{"compound": "scandium selenide (Sc₆Se₅)", "space_group": "#12", "method": "r2SCAN+rVV10, harmonic", "upper bound over lower bound of the lowest forbidden phonon frequency range (DFT-r2SCAN, 1 if there is none)": 1, "zero-point vibrational energy (ZPVE) from the r2SCAN meta-GGA [meV atom⁻¹]": 32.2, "S_vib(298 K, r2SCAN) [J/(mol K)]": 360}
{"compound": "EuBe2P2", "space_group": "P-3m1", "method": "r2SCAN meta-GGA", "distance to the convex hull [meV atom⁻¹]": 0.0, "atomization energy per atom [eV/atom]": 4.16, "electronic DOS g(EF) [per eV per atom]": 0.21, "bare Sommerfeld coefficient [mJ/(mol K²)]": 2.50, "crystallographic density Dx [g cm⁻³]": 4.63}